First-principles data

When AuZn2Sn [P4/mmm] is calculated with r2SCAN, the elastic constant C44 is -7.94 GPa.
We ran PET-OMat-S (machine-learned potential) on Ag2CaLi2P2 [R-3m] and found that its elastic constant C44 is 22.29 GPa, its ν_H is 0.274, its isotropic aggregate V_P is 4.633 km/s, its shear sound speed (polycrystalline) is 2.586 km/s and its θ_D^el is 328.7 K.